ordered Sc$_{3}$In$_{0.75}$Al$_{0.25}$ in #123
functional: r2SCAN
occupation n_3p per Al atom: 2.8
band center ε_3p − E$_{F}$ of occupied Al states: -1.82 eV

FeLiCsCl$_{4}$ in #2
functional: r2SCAN+U+rVV10
net magnetic moment μ: 0.00 Bohr magnetons per atom

Tl$_{6}$Cs$_{11}$Cl$_{29}$ in #12
functional: r2SCAN+rVV10
effective mass of holes in the b direction: 1.8 m_0
hole effective mass along c: 6.5 m_0

Pd$_{4}$YGe$_{12}$ in #204
functional: r2SCAN
closest Pd–Ge contact distance: 2.49 Å
closest Y–Ge contact distance: 3.32 Å

Zn$_{3}$Au$_{2}$ in #63
functional: r2SCAN
density of electronic states at ε$_{F}$: 0.22 per eV per atom

ZnBaO$_{2}$ in #152
functional: TASK
calculated energy difference ΔE$_{g}$ between the smallest direct and fundamental band gaps in TASK: 0.02 eV

alpha-Cs2CdI4 in P21/m
functional: r2SCAN+rVV10
modulus of rigidity: 4 GPa
E-modulus: 11 GPa

La2Y2Si2O in I4/mmm
functional: r2SCAN
occupation n_3p per Si atom: 3.2
band center ε_3p − E$_{F}$ of occupied Si states: -2.00 eV
occupation n_2p per O atom: 4.8
band center ε_2p − E$_{F}$ of occupied O states: -6.04 eV